First-principles data

r2SCAN+rVV10 run on C18H15Br2Sb in Fdd2, No. 43 finished: Br quadrupolar coupling magnitude = 263 MHz, highest zero-field quadrupole resonance frequency of the Br nuclei = 132 MHz
r2SCAN+rVV10 run on (ClF2)(BF4) (difluorochlorine(III) tetrafluoroborate) in P2_1/c, No. 14 finished: Cl quadrupolar coupling magnitude = 151 MHz, highest zero-field quadrupole resonance frequency of the Cl nuclei = 76.2 MHz
r2SCAN+rVV10 run on BiInAl2Se6 in C2/c, No. 15 finished: In quadrupolar coupling magnitude = 204 MHz, highest zero-field quadrupole resonance frequency of the In nuclei = 34.0 MHz, electric field gradient V_zz at Al = -0.56 ×10²¹ V/m², Al-site field-gradient asymmetry parameter = 0.74, Al quadrupolar coupling magnitude = 1.97 MHz, highest zero-field quadrupole resonance frequency of the Al nuclei = 0.544 MHz
r2SCAN+rVV10 run on LiRuCl2F4 in P-421m finished: Ru quadrupolar coupling magnitude = 5.70 MHz, highest zero-field quadrupole resonance frequency of the Ru nuclei = 1.56 MHz, electric field gradient V_zz at Cl = 17.1 ×10²¹ V/m², Cl-site field-gradient asymmetry parameter = 0.20, Cl quadrupolar coupling magnitude = 33.9 MHz, highest zero-field quadrupole resonance frequency of the Cl nuclei = 17.1 MHz